Simulation summary

crystal & space group & case & functional & result \\
\hline
HfMn2Ge2 & I4/mmm & - & r2SCAN with spin–orbit coupling & orbital moment per Hf atom (M ∥ c) 0.005 μ_B \\
CrCo2CuN & P4/mmm & fixed CrCo2PdN cell & PBEsol & mean distance to the closest neighbouring atom 2.036 Å; average of the 12 shortest interatomic distances from the Cu site 2.662 Å \\